Task: estimate the r2SCAN+rVV10 result for BaY2F8 (space group C2/m).
Answer: unit cell volume (Z = 2) 303.4 Å³

Task: estimate the PBEsol result for CrRbSe2 (space group P-3m1, no. 164).
Answer: volume of the conventional unit cell 96.03 Å³ and number of formula units Z 1